Simulation summary

compound & space group & system & method & remark & result \\
\hline
Y$_2$W$_2$Ge$_2$C & #12 & - & DFT-r2SCAN & - & formation energy -0.56 eV per atom \\
hexagonal InGaO3 & P63/mmc & - & DFT-r2SCAN & - & formation energy -1.97 eV per atom \\
C15 LuRh$_2$ & #227 & - & DFT-r2SCAN & - & elastic constant (C11) 251 GPa; elastic constant (C12) 143 GPa; elastic constant (C44) 91.9 GPa \\
Zn$_3$In$_2$N$_4$ & #82 & - & DFT-r2SCAN & - & formation energy 0.09 eV per atom \\
GdB$_3$O$_6$ (gadolinium metaborate) & #2 & - & r2SCAN, with HSE06's ε∞ & - & static dielectric constant 6.8 \\
PbIn$_2$GaBr$_5$ & #36 & - & r2SCAN+rVV10 & - & mean Bader basin volume (Pb) 25.7 Å³; mean Bader basin volume (In) 31.2 Å³; mean Bader basin volume (Ga) 27.2 Å³; mean Bader basin volume (Br) 35.1 Å³ \\
rhombohedral cesium germanium iodide & - & - & r2SCAN+rVV10 & - & elastic constant (C11) 29.7 GPa; elastic constant (C12) 8.5 GPa; elastic constant (C13) 7.9 GPa; elastic constant (C33) 19.8 GPa; elastic constant (C44) 8.9 GPa; elastic constant (C14) 2.3 GPa \\
Cs$_3$Ag$_3$As$_2$ & #166 & - & MACE-MPA-0 (machine-learned potential) & - & lowest optical phonon at the zone centre (negative if imaginary) 25.54 cm⁻¹ \\
NbOF3 & P212121 & - & DFT-r2SCAN & - & field gradient Vzz (Nb) -5.06 ×10²¹ V/m²; field gradient's asymmetry (Nb) 0.94; quadrupole coupling size (Nb) 39.1 MHz; highest NQR line (Nb) 6.03 MHz; field gradient Vzz (O) 1.80 ×10²¹ V/m²; field gradient's asymmetry (O) 0.30 \\
Ni3S2 & R32 & - & DFT-r2SCAN & - & plasma energy 3.2 eV; root mean square Fermi speed 0.35 ×10⁶ m/s; states of both spins at Fermi level 0.41 per eV per atom; electron phonon coupling lambda 0.17; transport electron phonon coupling 0.17; phonon energy below which half of the transport coupling lies 26 meV \\
MnO(OH) & Pnma & at 600 K & r2SCAN+U & - & cubic forces at classical thermal displacements percent of harmonic 24; four phonon percent of heat carrying phonons scattering 17; tunnelling percent of conductivity 5 \\
InGeTe$_2$ & #166 & - & DFT-r2SCAN & - & lowest optical phonon at the zone centre (negative if imaginary) 40.86 cm⁻¹ \\
Ca5Al2Sb6 & Pbam & Ge on Sb's site, site 4h at 0.02 0.4 0.5, in the growth that favours it most & r2SCAN+rVV10 with HSE06 band edges & further charges may be stable & formation energy with Fermi level in mid gap 0.35 eV \\
crystalline Cr$_3$Hf on amorphous zirconia, with 4.5 O/nm² at the interface & - & - & DFT-r2SCAN & a learned potential made the glass & work function of the parted electrode 4.009 eV; unrelaxed work of separation 3.779 J/m² \\
AuRhS2 & C2/c & - & r2SCAN shifted to the HSE06 gap & - & refractive index at 589 nm (nearly perpendicular to the ab plane) 4.04; refractive index at 589 nm (at 9° from a) 4.99; refractive index at 589 nm (along b) 4.77 \\
Zn$_8$ScIn$_8$Al$_7$O$_{32}$ & #42 & - & r2SCANh & - & computed band gap 3.19 eV \\